crystal; symmetry; functional; result
antifluorite Mg2Ge; Fm-3m; r²SCAN; "unit cell volume (Z = 4) 258.1 Å³; volume per atom 21.51 Å³"
Zr3Ni4Ge2Si2; Immm; r²SCAN; "unit cell volume 319.4 Å³; number of atoms in the cell 22"
SrBi2O(BO3)2; P63; r²SCAN; unit cell volume (Z = 6) 981.4 Å³
V2Mo3O12; P21/c; r²SCAN+rVV10; unit cell volume (Z = 4) 1078 Å³
tetragonal Ba2ZrTiO6; P4mm; MACE-MPA-0 (machine-learned potential); "unit-cell volume 144.7 Å³; number of formula units Z 1"
trigonal GaVCGe; P3m1; PET-OMat-S (machine-learned potential); unit cell volume (Z = 2) 124.3 Å³
alpha-tin monoxide; P4/nmm; LDA; "unit-cell volume 67.88 Å³; number of atoms in the cell 4"
rhombohedral HgMg3S3Se; R3m; r²SCAN+D3(BJ); "volume of the unit cell (hexagonal axes) 575.5 Å³; number of formula units Z 3"
B2 TiRu; -; rSCAN; unit cell volume (2 atoms) 28.81 Å³
trigonal In6N5As; P31m; BEEF-vdW; "volume of the conventional unit cell 217.3 Å³; number of formula units Z 1; volume per atom 18.10 Å³"
Hf4GaGeB2; P-6m2; LDA; "cell volume 131.7 Å³; number of formula units Z 1"
LiSrP; P-6m2; CHGNet 0.3.0 (machine-learned potential); "unit cell volume 68.69 Å³; number of atoms in the cell 3"